DFT results

compound & space group & case & functional & remark & result \\
\hline
tetragonal Cu-Au-Al compound Cu2AuAl & P4/mmm, tetragonal & - & DFT-r2SCAN & - & N(E_F) including spin-orbit coupling 0.29 per eV per atom \\
tetragonal Nd2ScSi2 (neodymium scandium silicide) & P4/mbm, tetragonal & - & DFT-r2SCAN & - & net magnetisation without the 4f contribution 0.45 μB per formula unit; non-4f contribution to the magnetisation 0.044 T; percent spin polarization at the Fermi level excluding 4f moments 13 \\
triclinic MnH2Br4 & P-1, triclinic & - & r²SCAN+U+rVV10 & - & a-axis hole mass m_h,a 0.48 mₑ; hole effective mass m_h* at 3° to the [01−1] axis 20 mₑ \\
C6H6N6O3 & P21/m & - & r²SCAN+rVV10 & - & average Bader volume per C atom 8.3 Å3; average Bader volume per H atom 6.3 Å3; average Bader volume per O atom 13.0 Å3; average Bader volume per N atom 12.9 Å3 \\
rhombohedral ordered Mg0.625Zn0.375O & R-3m, rhombohedral & Cu_Mg (site 2 of 3), 20% Cu doping & DFT-r2SCAN & - & cell spin magnetic moment 1 μ_B; maximum atom-resolved spin moment 0.661 μ_B \\
rhombohedral ScZrB24 (scandium zirconium boride) & R-3m, rhombohedral & - & DFT-r2SCAN & - & shear modulus G 210 GPa; E 484 GPa; transverse contraction ratio 0.15; density ρ 3.25 g/cm³; modulus of hydrostatic compression 232 GPa; universal elastic anisotropy (A_U) 0.36 \\
monoclinic La4N2Te2S & C2/m, monoclinic & - & HSE06 + spin-orbit coupling & - & thermopower S (undoped, T = 600 K) 54 uV/K; thermopower S (undoped, T = 900 K) 13 uV/K \\
NaBS2 & R-3c & - & DFT-r2SCAN & - & conduction-band effective mass 2.50 mₑ \\
tetragonal Sc-Co-Cu compound Sc2CoCu2 & I4/mmm, tetragonal & - & DFT-r2SCAN & - & average Bader charge of Sc 1.46 e; average Bader charge of Co -1.54 e; average Bader charge of Cu -0.69 e \\
triclinic Ga2MnTeSe3 & P1, triclinic & - & r²SCAN+rVV10 & - & hydrostatic pressure coefficient of the energy gap -46.1 meV/GPa; calculated slope of E_g versus the natural logarithm of volume 1.78 eV; logarithmic volume derivative of the magnetic moment 0.07; modulus of hydrostatic compression 38.7 GPa \\
Zr3SiO8 & I-42m & interstitial Zr & r²SCAN with HSE06 band edges & further charges may be stable & photoluminescence linewidth at 300 K for recombination of a valence-band hole with the defect in charge state +2 0.53 eV \\
rhombohedral Ca-Rh-Ga compound Ca5Rh12Ga7 & R-3m, rhombohedral & - & DFT-r2SCAN & - & wavelength of the dip in R(λ) 630 nm; reflectivity at the dip 61 % \\
BaTe3 & P-421m & (301) surface & r²SCAN+rVV10 & perhaps lowered by a distortion & surface energy 0.49 J m⁻² \\
monoclinic SnCdSbP & Cc, monoclinic & O_Sb, optimal growth conditions for forming the defect & r²SCAN+rVV10 with HSE06 band edges & - & E_form (E_F at midgap) 2.25 eV \\
orthorhombic Sr-Hf-Cu compound SrHfCu10 & Pmmm, orthorhombic & - & DFT-r2SCAN & - & N(E_F) including spin-orbit coupling 0.46 per eV per atom \\
tetragonal Sr2Pt4AgGe3 (strontium platinum silver germanide) & P-4m2, tetragonal & - & DFT-r2SCAN & - & number of electrons in occupied 4p states per Ge atom 3.0; Ge 4p-band center vs. E_F (occupied states) -3.73 eV \\